We ran DFT (r2SCAN) on Re3BC (Cmcm) and found that its volume of the unit cell is 222.4 Å³ and its number of formula units Z is 4. When Pb2GeSi (P-4m2) is calculated with DFT-PBEsol, the volume of the conventional unit cell is 121.7 Å³ and the number of formula units Z is 1. We ran r²SCAN+U on KLi8CuCo5Si5O20 (Pc) and found that its unit-cell volume is 879.2 Å³, its number of atoms in the cell is 80 and its volume per atom is 10.99 Å³. When AuGa (Pnma) is calculated with PET-MAD-S 1.6 (machine-learned potential), the unit cell volume (Z = 4) is 142.4 Å³. When NiPt2B (Pnma) is calculated with DFT (r2SCAN), the unit cell volume is 195.7 Å³ and the number of atoms in the cell is 16. We ran DFT (r2SCAN) on LiGdSiSe4 (Pnma) and found that its cell volume V is 724.4 Å³ and its number of atoms in the cell is 28. We ran DFT-PBEsol on LiIrIn2 (Fm-3m) and found that its volume of the conventional unit cell (Z = 4) is 267.7 Å³ and its volume per atom is 16.73 Å³. When Ag2TlPBr6 (R-3) is calculated with DFT-PBEsol, the cell volume (hexagonal axes, 30 atoms) is 901.1 Å³. When MgZnTe2 (Pmc2_1) is calculated with rMS-RPBEl (remark: doubtful: the cell isn't fully relaxed), the cell volume V (8 atoms) is 255.2 Å³. We ran DFT-PBE on In4TeSe2S (Cm) and found that its unit cell volume is 478.7 Å³, its number of formula units Z is 2 and its volume per atom is 29.92 Å³. We ran HSE06+D3 on ICl3 (P212121) and found that its unit cell volume (16 atoms) is 483.4 Å³ and its volume per atom is 30.21 Å³. We ran DFT-PBEsol on Sr2ZrTiO6 (P4/mmm) and found that its unit cell volume (10 atoms) is 129.9 Å³. When Sc3BiO6 (R3) is calculated with MACE-MPA-0 (machine-learned potential), the unit cell volume (hexagonal axes, Z = 3) is 393.3 Å³ and the volume per atom is 13.11 Å³. We ran AM05 on Mg6InSn (P-6m2) and found that its volume of the conventional unit cell (Z = 1) is 177.5 Å³. When NASICON-type RbTi2(PO4)3 is calculated with rVV10, the unit-cell volume (hexagonal axes) is 1461 Å³ and the number of formula units Z is 6. When AlPb3 (Pm-3m) is calculated with DFT-PBEsol, the conventional cell volume (Z = 1) is 110.3 Å³. When LiAu (P2/m) is calculated with DFT-PBE, the unit-cell volume (6 atoms) is 97.48 Å³. When CuPd5AuSn (Amm2) is calculated with hybrid DFT (HSE06), the volume of the conventional unit cell is 248.5 Å³, the number of formula units Z is 2 and the volume per atom is 15.53 Å³. When K3Ag3SbAs (R3m) is calculated with DFT-PBEsol, the volume of the unit cell (hexagonal axes) is 682.7 Å³ and the number of atoms in the cell is 24. When ScInS2Cl2 (Pmmn) is calculated with DFT (r2SCAN), the volume of the unit cell (Z = 2) is 295.8 Å³. When Mn3FePb2F12 (C2) is calculated with SevenNet-l3i5 (machine-learned potential), the unit-cell volume is 577.9 Å³, the number of formula units Z is 2 and the volume per atom is 16.05 Å³. When ZnInGeAs3 (I-42d) is calculated with DFT (r2SCAN), the unit cell volume (Z = 8) is 1177 Å³. We ran DFT (r2SCAN) on Mg6RhAu2 (P-3m1) and found that its conventional cell volume (9 atoms) is 160.4 Å³ and its volume per atom is 17.82 Å³. We ran MACE-MPA-0 (machine-learned potential) on Sr2Au2Bi (Immm) (remark: doubtful: it relaxed to a cell whose proportions differ from the given one's by over 8%) and found that its unit cell volume (10 atoms) is 296.2 Å³. When MoPt4 (I4/m) is calculated with LAK, the cell volume V is 158.3 Å³ and the number of atoms in the cell is 10. When La2AlPtGe2 (Pc) is calculated with PET-OMAD-S (machine-learned potential), the unit cell volume is 272.6 Å³ and the number of formula units Z is 2. We ran DFT (r2SCAN) on Cr2B3 (Cmcm) and found that its conventional cell volume (20 atoms) is 159.2 Å³ and its volume per atom is 7.960 Å³. When CuGaSSe (Cc) is calculated with RPBE, the unit cell volume (Z = 4) is 357.2 Å³ and the volume per atom is 22.32 Å³. We ran DFT (r2SCAN) on LiMgPdSn-type TiFeCoAl and found that its volume of the conventional unit cell (16 atoms) is 191.2 Å³ and its volume per atom is 11.95 Å³. We ran hybrid DFT (HSE06) on MgGeP2 (I-42d) and found that its cell volume (16 atoms) is 352.6 Å³ and its volume per atom is 22.04 Å³. We ran r²SCAN+rVV10 on HgSnS (Cmcm) and found that its cell volume V is 314.5 Å³ and its number of atoms in the cell is 12. We ran DFT (r2SCAN) on BaMgN12 (F222) and found that its cell volume is 787.5 Å³ and its number of formula units Z is 4.